DFT results

Compound; Space group; Case; Functional; Scalar surface stress ½ Tr f (positive if tensile) [N/m]
(101)-oriented Th2S3-type Ti2O3 surface; #62; top layer O, then O and TiO; r2SCAN+U; 2.1
(10-10)-oriented trigonal potassium sodium thorium fluoride KNaThF6 surface; #147; top layer half a plane of Na, then F; r²SCAN; 0.1
(001)-oriented rutile NbO2 surface; #136; top layer half a plane of NbO2, then NbO2; r²SCAN; 2.0
(100)-oriented cubic Pd-Au-Bi compound Pd2AuBi surface; #225; top layer half a plane of Pd, then AuBi; r²SCAN; 1.1
(001)-oriented tetragonal Sr-Pt-In compound SrPtIn6 surface; #123; top layer half a plane of Sr, then In; r²SCAN; 1.4
(101)-oriented orthorhombic vanadium silicide V2Si surface; #62; top layer Si, then V; r²SCAN; 0.4
(10-10)-oriented hexagonal scandium telluride Sc5Te3 surface; #193; top layer Te, then Sc; r²SCAN; 1.5
(001)-oriented orthorhombic zirconium copper silicide Zr2CuSi4 surface; #63; top layer Zr2CuSi4, then Zr2CuSi4; r²SCAN; 1.2
(001)-oriented tetragonal cadmium zinc telluride CdZnTe2 surface; #115; top layer half a plane of Cd, then Te; r2SCAN+rVV10; 0.1
(010)-oriented monoclinic Rb2Ag(SCN)3 surface; #14; top layer Rb, then N; r²SCAN; 0.0
SbAsTe3; C2/m; (201) surface, ending in Te over Te and As; r2SCAN+rVV10; 0.3
(0001)-oriented trigonal barium magnesium antimonide BaMg2Sb2 surface; #164; top layer Mg, then Sb; r2SCAN+rVV10; 0.4
(110)-oriented cubic iron telluride FeTe2 surface; #205; top layer half a plane of Te, then FeTe and Te; r²SCAN; 0.3
(100)-oriented orthorhombic rhodium boride Rh2B surface; #62; top layer B, then Rh; r²SCAN; 0.3
(11-20)-oriented rhombohedral titanium niobium oxide TiNb3O6 surface; #148; top layer O, then O (out of NbO2), NbO (out of NbO2) and NbO; r2SCAN+U; -0.4
Tb2Ni2Sn; P4/mbm; (110) surface, ending in half a plane of Sn over Tb; r²SCAN; 1.0
(110)-oriented tetragonal Zr-Ni-In compound Zr2Ni2In surface; #127; top layer half a plane of In, then Zr; r²SCAN; 1.4
Tb5Sb3; P63/mcm; (0001) surface, ending in half a plane of Tb over Tb3Sb3; r2SCAN+rVV10; 1.0
(100)-oriented monoclinic Ni3Te2Se4 surface; #12; top layer Te, then Ni; r²SCAN; 2.1
LaCuTeSe; P21/c; (011) surface, ending in Cu over Te; r2SCAN+rVV10; 0.6
(131)-oriented orthorhombic manganese boride Mn2B3 surface; #63; top layer B, then B and MnB; r²SCAN; 3.8
(100)-oriented cubic silver telluride AgTe3 surface; #229; top layer AgTe3, then AgTe3; r2SCAN+rVV10; 0.1
(10-1)-oriented monoclinic bismuth nickel cobalt oxide Bi2NiCoO6 surface; #14; top layer 2 O, then O; r²SCAN; -0.1
marcasite-type NiSe2; Pnnm; (100) surface, ending in half a plane of Ni over Se; r²SCAN; 0.3
(001)-oriented orthorhombic yttrium nickel germanide YNiGe surface; #62; top layer Y, then NiGe; r²SCAN; 0.2
(011)-oriented orthorhombic Tb-Al compound TbAl4 surface; #74; top layer half a plane of Al, then Al and Al; r²SCAN; 1.9